formula, space group, functional, result
TiCr4B10, #187, r2SCAN, volume of the unit cell 119.1 Å³; number of atoms in the cell 15
C54 TiSi2, -, r2SCAN, volume of the unit cell 335.0 Å³; number of atoms in the cell 24
TbIr4B4, #86, r2SCAN+rVV10, volume of the unit cell (Z = 2) 227.3 Å³; volume per atom 12.63 Å³
Sc2Co2RuIr, C2/m, MACE-MPA-0 (machine-learned potential), volume of the unit cell 181.9 Å³; number of atoms in the cell 12; volume per atom 15.16 Å³